According to WC, Ag1 In1 Se4 Si1 (I-4, No. 82) has a conventional cell volume of 347.5 Å³ and a number of atoms in the cell of 14.
According to HSE, CdZnS2 (P-4m2) has a conventional cell volume of 90.32 Å³, a number of atoms in the cell of 4 and a volume per atom of 22.58 Å³.